Simulation summary

Fe5Ir3 (Cmmm)
functional: r2SCAN
stiffness coefficient c$_{11}$: 350 GPa
stiffness coefficient c$_{12}$: 185 GPa
stiffness coefficient c$_{13}$: 180 GPa
stiffness coefficient c$_{22}$: 413 GPa
stiffness coefficient c$_{23}$: 116 GPa
stiffness coefficient c$_{33}$: 405 GPa

CrCuBaS$_{3}$ (P2$_{1}$/m)
functional: r2SCAN
stiffness coefficient c$_{11}$: 78.7 GPa
stiffness coefficient c$_{12}$: 40.3 GPa
stiffness coefficient c$_{13}$: 47.6 GPa
stiffness coefficient c$_{22}$: 140 GPa
stiffness coefficient c$_{23}$: 33.0 GPa
stiffness coefficient c$_{33}$: 123 GPa

C6H18Cl2N2O2 (P-1)
functional: r2SCAN+rVV10
stiffness coefficient c$_{24}$: 2.3 GPa
stiffness coefficient c$_{25}$: 0.7 GPa
stiffness coefficient c$_{26}$: 2.1 GPa
stiffness coefficient c$_{34}$: 7.1 GPa
stiffness coefficient c$_{35}$: -2.6 GPa
stiffness coefficient c$_{36}$: -3.1 GPa

TaNbAs2 (Imm2)
functional: r2SCAN
stiffness coefficient c$_{44}$: 95.3 GPa
stiffness coefficient c$_{55}$: 97.2 GPa
stiffness coefficient c$_{66}$: 178 GPa

In$_{6}$La$_{5}$Ba (P2/m)
functional: r2SCAN
stiffness coefficient c$_{46}$: 0.8 GPa

Ru$_{2}$BiLaO$_{7}$ (Imma)
functional: r2SCAN
stiffness coefficient c$_{11}$: 300 GPa
stiffness coefficient c$_{12}$: 122 GPa
stiffness coefficient c$_{13}$: 146 GPa
stiffness coefficient c$_{22}$: 315 GPa
stiffness coefficient c$_{23}$: 134 GPa
stiffness coefficient c$_{33}$: 294 GPa

MnOF (P41212)
functional: r2SCAN+U
stiffness coefficient c$_{11}$: 202 GPa
stiffness coefficient c$_{12}$: 151 GPa
stiffness coefficient c$_{13}$: 137 GPa
stiffness coefficient c$_{33}$: 281 GPa
stiffness coefficient c$_{44}$: 82.5 GPa
stiffness coefficient c$_{66}$: 138 GPa

BaAs$_{2}$Se$_{4}$ (Cc)
functional: r2SCAN+rVV10
stiffness coefficient c$_{44}$: 12.3 GPa
stiffness coefficient c$_{55}$: 10.5 GPa
stiffness coefficient c$_{66}$: 8.5 GPa
stiffness coefficient c$_{15}$: 1.4 GPa
stiffness coefficient c$_{25}$: 1.7 GPa
stiffness coefficient c$_{35}$: 2.1 GPa

C7H8ClNO6 (P-1)
functional: r2SCAN+rVV10
stiffness coefficient c$_{11}$: 30.2 GPa
stiffness coefficient c$_{12}$: 21.3 GPa
stiffness coefficient c$_{13}$: 10.3 GPa
stiffness coefficient c$_{22}$: 30.1 GPa
stiffness coefficient c$_{23}$: 11.9 GPa
stiffness coefficient c$_{33}$: 28.1 GPa

Cu$_{3}$P$_{4}$O$_{14}$ (P2$_{1}$/c)
functional: r2SCAN
stiffness coefficient c$_{46}$: 1.5 GPa

Zr$_{3}$BTe (Cmcm)
functional: r2SCAN
stiffness coefficient c$_{11}$: 231 GPa
stiffness coefficient c$_{12}$: 82.5 GPa
stiffness coefficient c$_{13}$: 73.7 GPa
stiffness coefficient c$_{22}$: 155 GPa
stiffness coefficient c$_{23}$: 87.6 GPa
stiffness coefficient c$_{33}$: 249 GPa

Al$_{2}$FeCa$_{2}$Si$_{4}$BO$_{16}$ (P$\bar{1}$)
functional: r2SCAN+U
stiffness coefficient c$_{11}$: 258 GPa
stiffness coefficient c$_{12}$: 81.6 GPa
stiffness coefficient c$_{13}$: 68.5 GPa
stiffness coefficient c$_{22}$: 237 GPa
stiffness coefficient c$_{23}$: 88.3 GPa
stiffness coefficient c$_{33}$: 184 GPa